[r2SCAN meta-GGA] Ti-Re-Al compound TiReAl2 [Fm-3m, cubic]: net moment per formula unit = 0.00 μB
[HSE06 hybrid DFT] La11AgNb4O28 (lanthanum silver niobium oxide) [Pm, monoclinic]: magnetic moment = 0.00 μB per formula unit
[DFT (PBE)] Na3Sr2Ir3O12 (sodium strontium iridium oxide) [P-62m, hexagonal]: magnetic moment = 1.33 μB per formula unit
[r2SCAN meta-GGA] Co3Pt [Pm-3m]: magnetic moment = 6.22 μB per formula unit
[DFT-LDA] tetrataenite (FeNi): magnetic moment per formula unit = 2.95 μB
[r2SCAN meta-GGA] Tc2Ba6ON6 [R-3, rhombohedral]: magnetic moment = 2.00 μB per formula unit
[r2SCAN meta-GGA] As2O5 [C2/c]: total magnetic moment per formula unit = 0.00 μB
[r2SCAN meta-GGA] LiMg2TcN4 (lithium magnesium technetium nitride) [Pc, monoclinic]: magnetic moment = 0.00 μB per formula unit
[r2SCAN meta-GGA] MnF3 [Pm-3m]: total magnetic moment = 4.0 μB per formula unit
[DFT (PBE)] KTh2Si6 (potassium thorium silicide) [P-3m1, trigonal]: total spin moment = 0.00 μB per formula unit
[r2SCAN meta-GGA] Au2InSn2Si3 (gold indium tin silicide) [P3m1, trigonal]: magnetic moment = 0.00 μB per formula unit
[DFT (PBEsol)] CsIrF6 (cesium iridium fluoride) [R-3m, rhombohedral] (remark: another spin order may be lower): total magnetic moment per formula unit = 2.0 μB
[r2SCAN meta-GGA] Sc2O2S (scandium oxysulphide) [P63/mmc, hexagonal]: net moment = 0.00 μB/formula unit
[r2SCAN meta-GGA] Ba-In-Pb compound BaIn4Pb4 [I4/mmm, tetragonal]: total spin moment per formula unit = 0.00 μB
[r2SCAN+rVV10] Y5BiTe5 (yttrium bismuth telluride) [C2/m, monoclinic]: total spin moment = 0.00 μB per formula unit
[DFT (PBE)] B2 CoFe [Pm-3m]: total magnetic moment per formula unit = 4.53 μB
[r2SCAN+D4] ZrTe2 [P-31c]: net magnetisation = 0.00 μB per formula unit
[r2SCAN meta-GGA] Zr3TaFe8 [P3m1]: magnetic moment = 15.25 μB per formula unit
[r2SCAN meta-GGA] W2NiC2 (tungsten nickel carbide) [Pmm2, orthorhombic] (remark: the magnetic order is undecided): magnetic moment = 0.31 μB/formula unit
[r2SCAN meta-GGA] CeGeO4 [I41/amd]: net magnetic moment = 0.00 μB/formula unit
[DFT (PBEsol)] NdAu2Si2 (neodymium gold silicide) [I4/mmm, tetragonal] (remark: not the ground state): total spin moment = 3.40 μB per formula unit
[r2SCAN meta-GGA] Mg-Fe-Cu compound MgFeCu2 [P-1, triclinic] (remark: the magnetic order is undecided): total spin moment = 2.71 μB/formula unit
[DFT (PBE)] Ba-Eu-Mg-Ag compound BaEuMg2Ag2 [Pmn21, orthorhombic]: magnetic moment = 0.00 μB per formula unit
[SCAN] Ir-Co compound IrCo [R-3m, rhombohedral]: net magnetic moment = 0.00 μB/formula unit